1. Sr2HgP2 in I4/mmm: PET-OMat-S (machine-learned potential) cell volume V 315.5 Å³, number of formula units Z 2, volume per atom 31.55 Å³
2. HgCdSeS in R3m: HSE06+D3 cell volume V (hexagonal axes, 12 atoms) 315.5 Å³, volume per atom 26.29 Å³
3. calcium lanthanum sulfide (Ca4LaS5) in I4/mmm: r²SCAN cell volume V (Z = 2) 474.0 Å³
4. 2-manganese tetraphosphide: r²SCAN cell volume V 145.1 Å³, number of formula units Z 2